DFT results

| Crystal | Symmetry | Case | Functional | Remark | Result |
|---|---|---|---|---|---|
| C<sub>20</sub>H<sub>10</sub>N<sub>2</sub> | P-1 | - | rVV10 | without LO-TO splitting | highest-frequency Γ mode without LO–TO splitting 3134 1/cm |
| Ca<sub>2</sub>MgPd<sub>4</sub>Ge<sub>3</sub> | P-4m2 | - | r2SCAN | - | colour parameter L* 83; a* coordinate in CIELAB color space -2; CIELAB yellow-blue coordinate b* 16; chroma in the CIE L*a*b* colour space 16 |
| K<sub>2</sub>Cu<sub>2</sub>ThS<sub>4</sub> | C2/m | - | r2SCAN | - | 44 component of the elastic stiffness tensor in Voigt notation 9.4 GPa; 55 component of the elastic stiffness tensor in Voigt notation 15.7 GPa; 66 component of the elastic stiffness tensor in Voigt notation 23.6 GPa; 15 component of the elastic stiffness tensor in Voigt notation 2.8 GPa; 25 component of the elastic stiffness tensor in Voigt notation -0.7 GPa; 35 component of the elastic stiffness tensor in Voigt notation 3.7 GPa |
| Nb<sub>2</sub>SiTe<sub>4</sub> | P2<sub>1</sub>/c | - | r²SCAN+rVV10 | - | E<sub>exf</sub> per unit area 20.7 meV Å⁻²; exfoliation energy per atom 74 meV atom⁻¹; monolayer IP 4.83 eV |
| Rb<sub>2</sub>GeS<sub>3</sub> | C2/m | S on the Ge site | r²SCAN+rVV10 with HSE06 band edges | - | ZPL energy for hole capture by the -1 charge state 2.15 eV; lattice relaxation energy for hole capture by the -1 charge state 1.07 eV; average phonon energy for hole capture in charge state -1 18 meV; lower bound to the Huang-Rhys S factor for hole capture at a centre in charge state -1 59.1; classical nonradiative hole-trapping barrier (defect charge -1 before capture) 0.28 eV; peak emission energy E<sub>em</sub> for hole capture at charge -1 (if radiative) 1.09 eV |
| Rb<sub>2</sub>MnSnTe<sub>4</sub> | Fddd | - | r²SCAN+rVV10 | - | theoretical minimum vertical gap between the valence and conduction bands 1.18 eV; theoretical band gap in the presence of spin-orbit coupling 1.08 eV |
| Ag<sub>8</sub>Se(211) | I4/mmm | - | r²SCAN+rVV10 | - | E<sub>surf</sub> 1.05 J/m² |
| Co<sub>2</sub>Cu<sub>5</sub>Ni<sub>5</sub> | C2/m | constrained to the Co<sub>2</sub>Pt<sub>5</sub>Ni<sub>5</sub> lattice | PBEsol+DMFT | - | maximum long-time d-shell magnetic moment in the paramagnetic phase 1.658 Bohr magnetons; largest instantaneous d-shell magnetic moment 1.882 Bohr magnetons |
| YScNi2B2C2 | P4mm | - | r2SCAN | - | K<sub>0</sub> 176 GPa |
| C<sub>8</sub>H<sub>8</sub>Cl<sub>2</sub>CuNO<sub>2</sub> | P-1 | - | r²SCAN+rVV10 | - | energy above the convex hull 184 meV atom⁻¹; cohesive energy 4.79 eV/atom; density 1.98 g/cm^3 |
| SnV<sub>2</sub>(P<sub>2</sub>O<sub>7</sub>)<sub>2</sub> | P1 | - | r²SCAN+U shifted to the HSE06 gap | - | direct absorption edge (α = 1 μm⁻¹) 3.29 eV; theoretical absorption onset relative to the band gap 0.13 eV; direct absorption edge (α = 10 μm⁻¹) 5.48 eV; direct optical absorption coefficient α at λ = 589 nm 0.00 per μm; ideal PCE at 0.5 μm absorber thickness (direct transitions only) 1.8 % |
| LuAgO<sub>2</sub> | P6<sub>3</sub>/mmc | - | Hartree-Fock | - | theoretical E<sub>g</sub> (direct) 11.87 eV |
| LaSeCl | F-43m | - | HSE06 | - | a 7.013 Å; density 4.878 g/cm^3; ⟨d<sub>NN</sub>⟩ 3.037 Å |
| Ag<sub>3</sub>FeV<sub>2</sub>O<sub>8</sub> | C2/c | - | r²SCAN+U | - | V rms displacement from equilibrium along a, ⟨u_a²⟩^(1/2), at 298 K 0.082 Å; RMS atomic displacement (V, b axis, 298 K) 0.086 Å; square root of the c-axis mean-square displacement (MSD) of V at 298 K 0.098 Å; O rms displacement from equilibrium along a, ⟨u_a²⟩^(1/2), at 298 K 0.116 Å; RMS atomic displacement (O, b axis, 298 K) 0.111 Å; square root of the c-axis mean-square displacement (MSD) of O at 298 K 0.120 Å |
| SrAg<sub>3</sub>Ga<sub>2</sub> | C2/m | - | r2SCAN | - | Re ε<sub>r</sub> at 633 nm wavelength -15; imaginary part of the dielectric function at 633 nm 11 |
| a-Ga<sub>40</sub>O<sub>60</sub> | - | Si on the Ga site, site average | HSE06 | this method failed its lab check; a learned potential made the glass; only 3 of 6 sites gave a value; often metastable | (−/+) transition level above the valence band 4.53 eV; (−/+) transition level below the conduction band -0.79 eV |
| Fe<sub>3</sub>Ga<sub>2</sub>(11-20) | R-3m | 6.1 Å slab | r2SCAN | - | average DOS within approximately ±0.2 eV of the Fermi level 0.531 states/eV per atom; spin polarisation in the vicinity of the Fermi level -28.62 %; highest spin magnetic moment among all atomic sites 2.825 Bohr magnetons |
| Mn<sub>2</sub>O<sub>3</sub>(OH) | Pmc2<sub>1</sub> | - | HSE06 | - | theoretical band-gap energy 2.99 eV |
| chalcopyrite copper aluminum diselenide | - | - | the study of doping limits (r²SCAN+rVV10, against HSE06's band edges) | - | n-type doping limit below the CBM 1.23 eV; p-type pinning energy relative to the VBM -0.33 eV; lower of the n-type and p-type doping limits -0.33 eV |
| MoCoPt<sub>2</sub> | Pmm2 | ↑↓↑↓ spin order | PBEsol | - | ⟨d<sub>NN</sub>⟩ 2.664 Å |
| silver thioarsenate | Pmn2<sub>1</sub> | 3d core orbital of arsenic, reference: arsenic, in space group 166 | r2SCAN | - | binding energy relative to the valence band maximum 42.72 eV; core-electron binding energy shift (ΔCEBE) 1.02 eV; initial-state contribution to the core-level shift 0.67 eV; final-state relaxation component of ΔBE 0.35 eV |
| Rb3UCl6 (rubidium uranium chloride) | No. 14 | - | r²SCAN+U | - | nearest-neighbour U–Cl distance 2.77 Å; nearest-neighbour Rb–Cl distance 3.20 Å |
| WFe<sub>2</sub>B<sub>2</sub> | P4<sub>2</sub>/mnm | - | r2SCAN | - | formation energy from the elements -0.20 eV/atom |
| BaBiS<sub>3</sub> | P-1 | - | PBEsol | - | volume per atom 27.2 Å3/atom |